Computed values

rhombohedral LaAlO<sub>3</sub>(10-14) deposited on BiAlO<sub>3</sub>(11-20); r2SCAN+rVV10 with HSE06 band edges; CBM of the film relative to the substrate 1.34 eV
PbSe(110) deposited on ZnTe(110); r2SCAN+rVV10 with HSE06 band edges; CBM of the film relative to the substrate -1.64 eV